Simulation summary

LaYPd4Sn2 [P-6m2] by r2SCAN -> volume of the unit cell 168.6 Å³, number of atoms in the cell 8
cubic OsSn [P2_13, cubic] by PBEsol -> volume of the unit cell (8 atoms) 137.3 Å³
hexagonal Pt2Sn [P6_3/mmc, hexagonal] by PBEsol -> volume of the unit cell 100.9 Å³, number of atoms in the cell 6
monoclinic NbTeSCl2 [Cm, monoclinic] by r2SCAN+rVV10 -> volume of the unit cell (20 atoms) 487.6 Å³